First-principles data

Compound, Space group, Method, Result
HfCo2SiC, Cmcm, r²SCAN, N(EF) with SOC 0.32 per eV per atom; cohesive energy including spin-orbit coupling 6.00 eV per atom
VCrIrSi, F-43m, r²SCAN, N(EF) with SOC 0.23 per eV per atom; cohesive energy including spin-orbit coupling 5.26 eV per atom
ZrTa2Ru3, P4/mmm, r²SCAN, N(EF) with SOC 0.65 per eV per atom; cohesive energy including spin-orbit coupling 6.97 eV per atom
Pb3Mn2PaO9, P-3m1, r2SCAN+U, N(EF) with SOC 0.07 per eV per atom
Au3Ge2Sb2, C2/m, r²SCAN, N(EF) with SOC 0.33 per eV per atom
Ta2W, Cmcm, r²SCAN, N(EF) with SOC 0.83 per eV per atom; cohesive energy including spin-orbit coupling 7.62 eV per atom
Sr4IrZn3, Pmm2, r²SCAN, N(EF) with SOC 0.64 per eV per atom
Ta2OsB2, P4/mnc, r²SCAN, N(EF) with SOC 0.37 per eV per atom; cohesive energy including spin-orbit coupling 7.75 eV per atom
InVI4, C2/m, r2SCAN+U+rVV10, N(EF) with SOC 0.25 per eV per atom
SrPt2SnSb, P4/nmm, r²SCAN, N(EF) with SOC 0.41 per eV per atom
HfCu4ZnAl2, R-3m, r²SCAN, N(EF) with SOC 0.38 per eV per atom; cohesive energy including spin-orbit coupling 4.01 eV per atom
LaPt4Si, Cmcm, r²SCAN, N(EF) with SOC 0.35 per eV per atom; cohesive energy including spin-orbit coupling 5.76 eV per atom
Ta3Pd2, I4/mmm, r²SCAN, N(EF) with SOC 0.66 per eV per atom
Y2Cu2Au, C2/m, r²SCAN, N(EF) with SOC 0.63 per eV per atom
Hf2NbSn, P4/mmm, r²SCAN, N(EF) with SOC 0.61 per eV per atom
Hf4GeC2Bi, P-6m2, r²SCAN, N(EF) with SOC 0.42 per eV per atom
U4PSe3, P2/m, r²SCAN, N(EF) with SOC 0.53 per eV per atom
Sc2PtGa, P4/mmm, r²SCAN, N(EF) with SOC 0.38 per eV per atom
Li3Pt2P, I41/amd, r²SCAN, N(EF) with SOC 0.23 per eV per atom; cohesive energy including spin-orbit coupling 3.82 eV per atom
Li2SbBr6, Pnnm, r2SCAN+rVV10, N(EF) with SOC 0.21 per eV per atom
NbMn3Pt12, P4/mmm, r²SCAN, N(EF) with SOC 0.66 per eV per atom; cohesive energy including spin-orbit coupling 5.42 eV per atom
Y10OsAl3, P63/mmc, r²SCAN, N(EF) with SOC 0.76 per eV per atom; cohesive energy including spin-orbit coupling 4.53 eV per atom
La2YCBi, P4/mmm, r2SCAN+rVV10, N(EF) with SOC 0.65 per eV per atom
La4Pt, I4/m, r²SCAN, N(EF) with SOC 0.76 per eV per atom; cohesive energy including spin-orbit coupling 4.59 eV per atom